[HISS] Co4Pd3Mn2 (space group C2/m) (remark: another spin order may be lower): net moment per formula unit = 16.64 μB
[r2SCAN] AcAmZr2O7 (space group Imma): total magnetization = 6.00 μB per formula unit
[r2SCAN+U+rVV10] Cs2MoBr4Cl2 (space group #12): total magnetic moment = 0.00 μB/formula unit
[BEEF-vdW] Nb4Mo3Fe (space group Pmmm): total magnetization = 0.43 μB per formula unit
[r2SCAN] orthorhombic SiAs2: total magnetic moment per formula unit = 0.00 μB
[r2SCAN+D4] Sc2GeI2 (space group #166): net moment = 0.00 μB/formula unit
[r2SCAN+rVV10] alpha-PbO2-type ZnF2: net moment = 0.00 μB/formula unit
[r2SCAN+U] BaMoO4 (space group Pnma): net moment per formula unit = 0.00 μB
[rVV10] C15 ZrZn2: net magnetic moment = 0.82 μB/formula unit
[r2SCANh] chalcopyrite BeSiAs2: magnetic moment = 0.00 μB/formula unit
[r2SCAN] Ni3In2S2 (space group R-3m): magnetic moment = 0.00 μB per formula unit
[r2SCAN] MnCoAlIn (space group #74) (remark: another spin order may be lower): net moment = 4.45 μB/formula unit